We ran DFT-r2SCAN on bismuth niobium oxide (Bi4Nb2O11) (#2) and found that its volume of the unit cell (34 atoms) is 495.7 Å³ and its volume per atom is 14.58 Å³. We ran SOGGA on Ca3MgN (Pm-3m) and found that its volume of the unit cell (5 atoms) is 121.7 Å³. We ran DFT-r2SCAN on the Ti-Fe-Pd compound TiFePd6 (#123) and found that its volume of the unit cell (Z = 1) is 116.7 Å³ and its volume per atom is 14.59 Å³. We ran PET-OMat-S (machine-learned potential) on CrRuFeAl (F-43m) and found that its volume of the unit cell (16 atoms) is 198.4 Å³ and its volume per atom is 12.40 Å³.